- BeCd5S6 in P3m1: GGA-PBEsol cell volume (Z = 1) 276.9 Å³
- In1 La2 Sc1 in No. 123: r²SCAN unit-cell volume (Z = 1) 117.9 Å³
- As2 La1 Ru2 in No. 139: PET-OMAD-S (machine-learned potential) unit cell volume (10 atoms) 183.1 Å³
- Pt1 Si1 Ta1 in No. 62: r²SCAN cell volume (12 atoms) 180.8 Å³